DFT results

- triclinic K₇Ga₉S₁₆ (P-1): r2SCAN+rVV10 conventional cell volume 1562 Å³, number of atoms in the cell 64
- orthorhombic TaNbSe₅ (Pmm2): DFT-PBEsol (remark: doubtful: it relaxed to a cell whose proportions differ from the given one's by over 8%) conventional cell volume (14 atoms) 432.0 Å³
- monoclinic KAuS₂ (C2/c): HSEsol conventional cell volume 441.4 Å³, number of formula units Z 4
- GeCO4 (C2): DFT-PBE conventional cell volume (Z = 4) 347.4 Å³
- monoclinic potassium lanthanum tungstate (C2/m): r2SCAN+rVV10 conventional cell volume (48 atoms) 680.6 Å³, volume per atom 14.18 Å³
- tetragonal CsSc₂OTe₂ (P4/mmm): DFT-r2SCAN conventional cell volume 167.3 Å³, number of atoms in the cell 6
- triclinic Ca₂Fe₇O₁₁ (P-1): r2SCAN+U conventional cell volume 212.4 Å³, number of atoms in the cell 20
- CaC2-type barium carbide: r2SCAN+rVV10 conventional cell volume 136.6 Å³, number of atoms in the cell 6